Simulation summary

r²SCAN run on monoclinic Co3Ir2Pt2 [C2/m] finished: hull distance = 77 meV per atom, energy of cohesion = 5.70 eV atom⁻¹, density of states at the Fermi level = 0.86 per eV per atom, γ_band = 14.21 mJ/(mol K²), density = 16.91 g/cc, SOC-corrected formation energy = -0.015 eV atom⁻¹
r²SCAN run on monoclinic Sc4Pd2Cu3 [C2/m] finished: hull distance = 86 meV per atom, energy of cohesion = 4.46 eV atom⁻¹, density of states at the Fermi level = 0.55 per eV per atom, γ_band = 11.70 mJ/(mol K²), density = 6.40 g/cc
r²SCAN run on ZrIrPdGa [I-4m2] finished: hull distance = 64 meV per atom, energy of cohesion = 5.73 eV atom⁻¹, density of states at the Fermi level = 0.18 per eV per atom, γ_band = 1.72 mJ/(mol K²), density = 11.93 g/cc, SOC-corrected formation energy = -0.786 eV atom⁻¹
r2SCAN+rVV10 run on monoclinic Na2CuSb2 [C2/m] finished: hull distance = 31 meV per atom, energy of cohesion = 2.72 eV atom⁻¹, density of states at the Fermi level = 0.29 per eV per atom, γ_band = 3.45 mJ/(mol K²), density = 4.87 g/cc, SOC-corrected formation energy = -0.321 eV atom⁻¹
r²SCAN run on orthorhombic Ti4NbCo3 [Pmmm] finished: hull distance = 84 meV per atom, energy of cohesion = 5.14 eV atom⁻¹, density of states at the Fermi level = 0.76 per eV per atom, γ_band = 14.40 mJ/(mol K²), density = 6.72 g/cc
r²SCAN run on tetragonal Ti3TaIn2 [P4/mmm] finished: hull distance = 14 meV per atom, energy of cohesion = 4.66 eV atom⁻¹, density of states at the Fermi level = 0.41 per eV per atom, γ_band = 5.82 mJ/(mol K²), density = 8.25 g/cc, SOC-corrected formation energy = -0.197 eV atom⁻¹
r²SCAN run on tetragonal Rh2AgSi [P4/mmm] finished: hull distance = 80 meV per atom, energy of cohesion = 5.09 eV atom⁻¹, density of states at the Fermi level = 0.46 per eV per atom, γ_band = 4.32 mJ/(mol K²), density = 10.09 g/cc
r²SCAN run on tetragonal AgAuZn5 [P4/mmm] finished: hull distance = 68 meV per atom, energy of cohesion = 2.01 eV atom⁻¹, density of states at the Fermi level = 0.27 per eV per atom, γ_band = 4.41 mJ/(mol K²), density = 9.30 g/cc, SOC-corrected formation energy = -0.063 eV atom⁻¹
r²SCAN run on tetragonal EuCu9Sn4 [I4/mcm] finished: hull distance = 0.0 meV per atom, energy of cohesion = 3.74 eV atom⁻¹, density of states at the Fermi level = 0.23 per eV per atom, γ_band = 7.4 mJ/(mol K²), density = 8.73 g/cc, SOC-corrected formation energy = -0.153 eV atom⁻¹
r2SCAN+rVV10 run on monoclinic ordered Y3SiTe1.5S0.5 [C2/m] finished: hull distance = 19 meV per atom, energy of cohesion = 5.41 eV atom⁻¹, density of states at the Fermi level = 0.33 per eV per atom, γ_band = 4.68 mJ/(mol K²), density = 5.27 g/cc, SOC-corrected formation energy = -1.549 eV atom⁻¹
r²SCAN run on YFe2Co2 [I4/mmm] finished: hull distance = 137 meV per atom, energy of cohesion = 4.62 eV atom⁻¹, density of states at the Fermi level = 0.56 per eV per atom, γ_band = 6.55 mJ/(mol K²), density = 7.00 g/cc
r²SCAN run on Ru2GaGe [Fm-3m] finished: hull distance = 1 meV per atom, energy of cohesion = 5.13 eV atom⁻¹, density of states at the Fermi level = 0.48 per eV per atom, γ_band = 4.48 mJ/(mol K²), density = 10.61 g/cc
r²SCAN run on MgIr7 [Fm-3m] finished: hull distance = 0.0 meV per atom, energy of cohesion = 6.60 eV atom⁻¹, density of states at the Fermi level = 0.73 per eV per atom, γ_band = 13.84 mJ/(mol K²), density = 19.95 g/cc, SOC-corrected formation energy = -0.162 eV atom⁻¹
r²SCAN run on tetragonal Pt5GeSi [P4/mmm] finished: hull distance = 65 meV per atom, energy of cohesion = 5.74 eV atom⁻¹, density of states at the Fermi level = 0.12 per eV per atom, γ_band = 1.96 mJ/(mol K²), density = 16.67 g/cc, SOC-corrected formation energy = -0.418 eV atom⁻¹
r²SCAN run on monoclinic Ba2Pd2Ag [C2/c] finished: hull distance = 16 meV per atom, energy of cohesion = 3.53 eV atom⁻¹, density of states at the Fermi level = 0.38 per eV per atom, γ_band = 4.45 mJ/(mol K²), density = 7.37 g/cc
r2SCAN+rVV10 run on rhombohedral K3Ce3CrS8 [R-3m] finished: hull distance = 68 meV per atom, energy of cohesion = 4.79 eV atom⁻¹, density of states at the Fermi level = 0.87 per eV per atom, γ_band = 30.7 mJ/(mol K²), density = 3.41 g/cc
r²SCAN run on monoclinic Y4CTe2S [P2/m] finished: hull distance = 15 meV per atom, energy of cohesion = 5.49 eV atom⁻¹, density of states at the Fermi level = 0.33 per eV per atom, γ_band = 6.24 mJ/(mol K²), density = 5.71 g/cc, SOC-corrected formation energy = -1.532 eV atom⁻¹
r²SCAN run on hexagonal Y5Ir19P12 [P-62m] finished: hull distance = 18 meV per atom, energy of cohesion = 6.35 eV atom⁻¹, density of states at the Fermi level = 0.36 per eV per atom, γ_band = 30.6 mJ/(mol K²), density = 13.56 g/cc, SOC-corrected formation energy = -0.861 eV atom⁻¹
r²SCAN run on tetragonal ordered LiAg2In0.5Ga0.5 [P4/mmm] finished: hull distance = 0.0 meV per atom, energy of cohesion = 2.69 eV atom⁻¹, density of states at the Fermi level = 0.27 per eV per atom, γ_band = 2.56 mJ/(mol K²), density = 7.83 g/cc
r²SCAN run on orthorhombic Mn2PdN [Pmmn] finished: hull distance = 71 meV per atom, energy of cohesion = 4.33 eV atom⁻¹, density of states at the Fermi level = 0.28 per eV per atom, γ_band = 2.64 mJ/(mol K²), density = 7.82 g/cc
r²SCAN run on tetragonal VPt9Ga2 [P4/mmm] finished: hull distance = 0.0 meV per atom, energy of cohesion = 5.63 eV atom⁻¹, density of states at the Fermi level = 0.66 per eV per atom, γ_band = 18.7 mJ/(mol K²), density = 18.11 g/cc, SOC-corrected formation energy = -0.480 eV atom⁻¹
r²SCAN run on hexagonal HfRh6As4 [P-6m2] finished: hull distance = 79 meV per atom, energy of cohesion = 5.19 eV atom⁻¹, density of states at the Fermi level = 0.49 per eV per atom, γ_band = 12.5 mJ/(mol K²), density = 10.83 g/cc, SOC-corrected formation energy = -0.596 eV atom⁻¹
r²SCAN run on orthorhombic Mg2Zr3NiIr2Al [Amm2] finished: hull distance = 39 meV per atom, energy of cohesion = 5.42 eV atom⁻¹, density of states at the Fermi level = 0.69 per eV per atom, γ_band = 14.58 mJ/(mol K²), density = 8.27 g/cc, SOC-corrected formation energy = -0.644 eV atom⁻¹
r²SCAN run on orthorhombic TiNb2Ge [Cmcm] finished: hull distance = 56 meV per atom, energy of cohesion = 5.77 eV atom⁻¹, density of states at the Fermi level = 0.64 per eV per atom, γ_band = 6.00 mJ/(mol K²), density = 7.36 g/cc
r²SCAN run on hexagonal Y3GeN2 [P6_3/mmc] finished: hull distance = 106 meV per atom, energy of cohesion = 5.83 eV atom⁻¹, density of states at the Fermi level = 0.17 per eV per atom, γ_band = 2.34 mJ/(mol K²), density = 5.76 g/cc
r²SCAN run on orthorhombic V6Mo5Cr [Cmmm] finished: hull distance = 24 meV per atom, energy of cohesion = 5.06 eV atom⁻¹, density of states at the Fermi level = 0.62 per eV per atom, γ_band = 17.4 mJ/(mol K²), density = 8.23 g/cc
r²SCAN run on orthorhombic Y5CoAg2 [Pbam] finished: hull distance = 40 meV per atom, energy of cohesion = 4.04 eV atom⁻¹, density of states at the Fermi level = 0.85 per eV per atom, γ_band = 16.08 mJ/(mol K²), density = 5.74 g/cc
r²SCAN run on cubic ZrCoRhGa [F-43m] finished: hull distance = 10 meV per atom, energy of cohesion = 5.35 eV atom⁻¹, density of states at the Fermi level = 0.30 per eV per atom, γ_band = 2.80 mJ/(mol K²), density = 9.01 g/cc
r²SCAN run on Ba2ZnRuO6 [Fm-3m] finished: hull distance = 12 meV per atom, energy of cohesion = 4.95 eV atom⁻¹, density of states at the Fermi level = 0.65 per eV per atom, γ_band = 15.2 mJ/(mol K²), density = 6.79 g/cc
r²SCAN run on tetragonal Ba2RhZn3Sn4 [P-4m2] finished: hull distance = 109 meV per atom, energy of cohesion = 3.16 eV atom⁻¹, density of states at the Fermi level = 0.53 per eV per atom, γ_band = 12.6 mJ/(mol K²), density = 6.93 g/cc, SOC-corrected formation energy = -0.462 eV atom⁻¹
r²SCAN run on monoclinic PtInGe [C2/m] finished: hull distance = 41 meV per atom, energy of cohesion = 4.42 eV atom⁻¹, density of states at the Fermi level = 0.32 per eV per atom, γ_band = 2.28 mJ/(mol K²), density = 11.16 g/cc, SOC-corrected formation energy = -0.417 eV atom⁻¹
r²SCAN run on orthorhombic Li4Si2H [Cmmm] finished: hull distance = 0.0 meV per atom, energy of cohesion = 2.88 eV atom⁻¹, density of states at the Fermi level = 0.08 per eV per atom, γ_band = 1.33 mJ/(mol K²), density = 1.55 g/cc